Ho(CH3ON)2(HCO2)3 [C2]
functional: r2SCAN
vibrational entropy (50 K): 35 J/(mol K)
vibrational entropy (100 K): 120 J/(mol K)
vibrational entropy (200 K): 265 J/(mol K)
vibrational entropy (298 K): 375 J/(mol K)
vibrational entropy (600 K): 625 J/(mol K)
vibrational entropy (1000 K): 860 J/(mol K)

G-phase Mg6Ni16Si7
functional: r2SCAN
vibrational entropy (50 K): 26 J/(mol K)
vibrational entropy (100 K): 162 J/(mol K)
vibrational entropy (200 K): 473 J/(mol K)
vibrational entropy (298 K): 716 J/(mol K)
vibrational entropy (600 K): 1189 J/(mol K)
vibrational entropy (1000 K): 1552 J/(mol K)

O'3-sodium manganese dioxide (NaMnO2)
functional: r2SCAN+U
vibrational entropy (50 K): 2.4 J/(mol K)
vibrational entropy (100 K): 14.8 J/(mol K)
vibrational entropy (200 K): 47.2 J/(mol K)
vibrational entropy (298 K): 75.6 J/(mol K)
vibrational entropy (600 K): 136.8 J/(mol K)
vibrational entropy (1000 K): 185.6 J/(mol K)

rhombohedral ZnNiAl4O8 [R3m, no. 160]
functional: r2SCAN+U
vibrational entropy (50 K): 6 J/(mol K)
vibrational entropy (100 K): 28 J/(mol K)
vibrational entropy (200 K): 104 J/(mol K)
vibrational entropy (298 K): 185 J/(mol K)
vibrational entropy (600 K): 381 J/(mol K)
vibrational entropy (1000 K): 547 J/(mol K)

monoclinic EuSbO4 [P2_1/c, no. 14]
functional: r2SCAN
vibrational entropy (50 K): 7.2 J/(mol K)
vibrational entropy (100 K): 28.8 J/(mol K)
vibrational entropy (200 K): 76.8 J/(mol K)
vibrational entropy (298 K): 118.2 J/(mol K)
vibrational entropy (600 K): 208.2 J/(mol K)
vibrational entropy (1000 K): 280.8 J/(mol K)

monoclinic MnTeSe4 [C2/m, no. 12]
functional: r2SCAN+rVV10
vibrational entropy (50 K): 32.4 J/(mol K)
vibrational entropy (100 K): 90.6 J/(mol K)
vibrational entropy (200 K): 177.0 J/(mol K)
vibrational entropy (298 K): 233.4 J/(mol K)
vibrational entropy (600 K): 335.4 J/(mol K)
vibrational entropy (1000 K): 411.6 J/(mol K)

Y4N2S3 [C2/m]
functional: r2SCAN
vibrational entropy (50 K): 14.4 J/(mol K)
vibrational entropy (100 K): 61.2 J/(mol K)
vibrational entropy (200 K): 155.7 J/(mol K)
vibrational entropy (298 K): 228.6 J/(mol K)
vibrational entropy (600 K): 372.6 J/(mol K)
vibrational entropy (1000 K): 485.1 J/(mol K)

hexagonal cesium magnesium iodide (CsMgI3) [P6_3/mmc, no. 194]
functional: r2SCAN+rVV10
vibrational entropy (50 K): 70.0 J/(mol K)
vibrational entropy (100 K): 135.0 J/(mol K)
vibrational entropy (200 K): 213.5 J/(mol K)
vibrational entropy (298 K): 262.0 J/(mol K)
vibrational entropy (600 K): 348.0 J/(mol K)
vibrational entropy (1000 K): 411.5 J/(mol K)